First-principles data

triclinic C17H14ClIO2S (P-1, triclinic) was studied in r2SCAN+rVV10, where its formation energy relative to the convex hull equals 216 meV/atom, its atomisation energy per atom equals 4.96 eV atom⁻¹, its ρ_calc equals 1.90 g/cm^3 and its E_form (SOC) equals -0.089 eV atom⁻¹. orthorhombic potassium tetrafluoroferrate(III) (KFeF4) (Pnma, orthorhombic) was studied in r2SCAN+U, where its formation energy relative to the convex hull equals 0.0 meV/atom and its ρ_calc equals 3.14 g/cm^3. Within r2SCAN+rVV10, trigonal Cl6 In1 Li1 Pb1 (P-31c, trigonal) is found to have a formation energy relative to the convex hull of 20 meV/atom, an atomisation energy per atom of 3.28 eV atom⁻¹, a ρ_calc of 3.94 g/cm^3 and an E_form (SOC) of -1.553 eV atom⁻¹. Within r2SCAN+rVV10, YHBrCl (P-6m2) is found to have a formation energy relative to the convex hull of 3 meV/atom, an atomisation energy per atom of 4.30 eV atom⁻¹ and a ρ_calc of 4.10 g/cm^3. Within r2SCAN+rVV10, triclinic Cl8 Na1 Pu1 Sn2 (P-1, triclinic) is found to have a formation energy relative to the convex hull of 58 meV/atom, an atomisation energy per atom of 3.61 eV atom⁻¹, a ρ_calc of 3.82 g/cm^3 and an E_form (SOC) of -1.731 eV atom⁻¹. monoclinic Br7 Na3 Ru1 (Cm, monoclinic) was studied in r2SCAN+rVV10, where its formation energy relative to the convex hull equals 76 meV/atom, its atomisation energy per atom equals 2.92 eV atom⁻¹ and its ρ_calc equals 3.48 g/cm^3. Within r2SCAN+rVV10, triclinic C10H16N2O7 (P1, triclinic) is found to have a formation energy relative to the convex hull of 149 meV/atom, an atomisation energy per atom of 4.66 eV atom⁻¹ and a ρ_calc of 1.49 g/cm^3. Within r2SCAN, monoclinic Cu1 O1 P2 Y2 (C2/m, monoclinic) is found to have a formation energy relative to the convex hull of 34 meV/atom, an atomisation energy per atom of 5.54 eV atom⁻¹ and a ρ_calc of 5.07 g/cm^3.